Q: What does r2SCAN give for SrCuGe3 (I4mm)?
A: The mean ε2 of the transitions between bands from 800 to 2500 nm is 31.6, the mean absorption of a small sphere in water from 700 to 1350 nm is 3.5 μm² per μm³ and the mean absorption of a small sphere in water from 400 to 700 nm is 12.5 μm² per μm³.